rhombohedral lithium calcium zirconium nitride (Li5Ca2Zr3N7) [R3m, no. 160] by r²SCAN → cell volume (hexagonal axes, 51 atoms) 569.2 Å³, volume per atom 11.16 Å³
Ga2S3 [R-3] by WC → unit-cell volume (hexagonal axes, 30 atoms) 567.9 Å³
cubic lithium gallium iridium oxide (LiGaIr4O8) [F-43m, no. 216] by PBE → unit-cell volume 656.3 Å³, number of atoms in the cell 56
SrMgCu2Ag2 [P-3m1] by r2SCAN-L → volume of the conventional unit cell 124.6 Å³, number of atoms in the cell 6, volume per atom 20.76 Å³
Am(BH4)2 [Fdd2] by r²SCAN → unit cell volume (Z = 8) 895.8 Å³, volume per atom 10.18 Å³
trigonal InSbSSe2 [P3m1, no. 156] by LDA → unit cell volume 121.5 Å³, number of atoms in the cell 5
BiSbO3 [R3c] by HSE06 → unit cell volume (hexagonal axes) 517.2 Å³, number of formula units Z 6
orthorhombic vanadium chromium silicide (V3Cr3Si2) [Pmm2, no. 25] by r²SCAN → volume of the unit cell (Z = 1) 96.00 Å³
monoclinic scandium titanium tungsten carbide (ScTiW2C3) [Cm, no. 8] by r²SCAN → unit cell volume 168.1 Å³, number of formula units Z 2
cubic praseodymium iron phosphide (PrFe4P12) [Im-3, no. 204] by AM05 → unit cell volume (34 atoms) 459.0 Å³
tetragonal intermetallic Ti3Ag2Ga [P4/mmm, no. 123] by LDA → unit-cell volume 92.23 Å³, number of atoms in the cell 6
orthorhombic intermetallic Ca2Zn3 [Immm, no. 71] by r²SCAN → unit cell volume 224.1 Å³, number of atoms in the cell 10
tetragonal rhodium ruthenium oxide (Rh2RuO6) [P4_2/mnm, no. 136] by r²SCAN → unit-cell volume 186.8 Å³, number of formula units Z 2, volume per atom 10.38 Å³
orthorhombic Zn2HfGeO6 [Pbca, no. 61] by r²SCAN → cell volume 1014 Å³, number of formula units Z 8
tetragonal As2Sr2CaCu2O8 [I4/mmm, no. 139] by LDA → cell volume 378.5 Å³, number of atoms in the cell 30
orthorhombic ThOsSe2S [Pnma, no. 62] by HSE06+D3 → volume of the conventional unit cell 395.4 Å³, number of atoms in the cell 20
monoclinic SbPSSe2 [Cm, no. 8] by MACE-MPA-0+D3(BJ) (machine-learned potential) → cell volume V (Z = 4) 503.2 Å³, volume per atom 25.16 Å³
hexagonal tantalum tungsten nitride (TaWN2) [P-6m2, no. 187] by PBE → cell volume V 42.73 Å³, number of formula units Z 1, volume per atom 10.68 Å³
monoclinic vanadium hafnium oxide (V2Hf2O7) [C2/m, no. 12] by PET-OMat-S (machine-learned potential) → unit cell volume (Z = 2) 308.7 Å³, volume per atom 14.03 Å³
tetragonal cadmium tin oxide (CdSnO2) [P4mm, no. 99] by vdW-DF-cx → unit cell volume (4 atoms) 67.79 Å³
1T-vanadium(IV) selenide [P-3m1, no. 164] by rev-vdW-DF2 → unit cell volume 59.22 Å³, number of formula units Z 1
α-USrO4 by r²SCAN → unit cell volume (hexagonal axes, Z = 3) 247.0 Å³
TiNi5Cu2 [I4/mmm] by r2SCAN+rVV10 → unit-cell volume (16 atoms) 176.5 Å³
rhombohedral yttrium sesquioxide (Y2O3) [R-3c, no. 167] by PBEsol → volume of the unit cell (hexagonal axes, Z = 6) 428.7 Å³, volume per atom 14.29 Å³